Calculated properties

formula & space group & functional & result \\
\hline
Co3RuSb8 & P2/m & r2SCAN & unit cell volume 245.4 Å³; number of atoms in the cell 12 \\
defect chalcopyrite zinc thiogallate & - & rVV10 & unit cell volume (Z = 2) 299.6 Å³ \\